Calculated properties

Al₄NiLu₂Si₂ (space group No. 139) / rMS-RPBEl / N(E) within ~0.2 eV of EF: 0.329 states/eV per atom